Computed values

Calculations on C4H3N3O4Zn (#29) with r2SCAN+rVV10 shifted to the HSE06 gap yield a refractive index at long wavelengths of 1.79, an electronic permittivity of 3.19, a refractive index at 589 nm of 1.88, a birefringence at long wavelengths of 0.197, a birefringence at 589 nm of 0.252 and a Abbe number of 8.5.
Calculations on AlGa6N7 (#119) with r2SCAN yield a volume of 11.2 Å³ per atom.
With r2SCAN with HSE06 band edges, we obtain for a Se-on-Br substitution in Bi2NdO4Br (#123) an emission width at 300 K (electron capture at charge 0) of 0.37 eV.
With r2SCAN, we obtain for a Cl-on-O substitution paired with a Mg-on-Zr substitution in baddeleyite (ZrO2) (remark: the host may rearrange around Cl_O–Mg_Zr(+1)) a metastable transition level above valence band (+2/+1) of -0.36 eV and a metastable transition level above valence band (+1/0) of 0.66 eV.